compound & space group & functional & E above hull [meV/atom] & cohesion energy [eV per atom] & Fermi-level density of states [per eV per atom] & bare linear specific-heat coefficient γb [mJ/(mol K²)] & theoretical density [g/cc] \\
\hline
AlInY₃ & Cmcm, no. 63 & r²SCAN & 99 & 4.07 & 0.57 & 6.70 & 5.07 \\
ZnFe₂Ti₃ & P4/mmm, no. 123 & r²SCAN & 11 & 4.37 & 0.52 & 7.32 & 6.32 \\